1. Ba$_2$Pd(AsO$_4$)$_2$ [C2/m], holes: HSE06+SOC (remark: The holes are so heavy that they may hop rather than move in bands, which the calculation assumes) S at carrier concentration 1e+18 cm⁻³ and T = 900 K 800 μV/K, S at carrier concentration 1e+19 cm⁻³ and T = 900 K 602 μV/K, S at carrier concentration 1e+20 cm⁻³ and T = 900 K 403 μV/K, S at carrier concentration 1e+21 cm⁻³ and T = 900 K 200 μV/K
2. Mg$_3$ZnS$_3$Te [Pm]: HISS computed smallest valence-to-conduction band gap at the same k-point 3.342 eV, directionally averaged hole effective mass (harmonic mean) 0.403 m_0
3. Sc$_2$Mg$_2$Zn [I4/mmm]: DFT-r2SCAN interband ε$_2$ at 0.5 eV 58, interband ε$_2$ at 0.75 eV 57, interband ε$_2$ at 1 eV 44, interband ε$_2$ at 1.25 eV 33, interband ε$_2$ at 1.5 eV 28, interband ε$_2$ at 2 eV 17
4. Hf$_3$NbZn$_{12}$ [P4/mmm]: DFT-r2SCAN reflectance at 450 nm 41 %, reflectance at 550 nm 41 %, reflectance at 633 nm 50 %, reflectance at 650 nm 51 %
5. C$_{12}$H$_{10}$Cu$_3$I$_3$N$_6$ [P$\bar{1}$]: DFT-HSE06 computed energy gap 2.64 eV
6. AgAlTe2 [I-42d], electrons: PBEsol on HSE06 bands+SOC drift mobility μ$_d$ at T = 300 K 1400 cm²/Vs, μ$_w$ (300 K) 74 cm²/Vs, diffusion constant at 300 K 36 cm²/s, momentum relaxation time at 300 K 120 fs, acoustic-mode share of the electrical resistance to the nearest 5 per cent 5, transport effective mass at 300 K 0.15 m_0
7. Rb2Na2PaSe4 [C2/m]: DFT-HSE06 computed smallest direct band-gap energy E$_g$,dir 2.49 eV
8. TaMo$_3$Se$_8$ [P$\bar{6}$m2]: r2SCAN+D3(BJ) V/N 20.9 Å3/atom
9. RhPdAgSn [F$\bar{4}$3m]: DFT-r2SCAN C$_{abs}$/V of a small sphere in water (400–700 nm) 23 μm²/μm³, C$_{abs}$/V of a small sphere in water (700–1350 nm) 7.8 μm²/μm³
10. Sc$_3$HfZr$_2$Ni$_6$ [C2/m]: PET-OMat-S (machine-learned potential) (remark: doubtful: the cell and its end members may not have kept one structure) E$_{mix}$ (ref. ScZrNi$_2$ and ScHfNi$_2$, both P4/mmm) -1.085 meV/atom
11. TaSnSe2 [P-6m2], -0.75% uniaxial strain along [1-100]: rev-vdW-DF2 minimum optical phonon frequency ω$_{min}$ at the Γ point (imaginary modes negative) 27.26 1/cm
12. MoRu40Si39 [I4/m]: DFT-r2SCAN mass density 8.73 g/cm³, energy relative to competing phases 28 meV/atom, cohesive energy (E$_{coh}$) 6.11 eV atom⁻¹, N(E$_F$) 0.13 per eV per atom